Simulation summary

At the r²SCAN+rVV10 level, TlC3F in P-3m1 shows a magnetic moment per formula unit of 0.00 μB.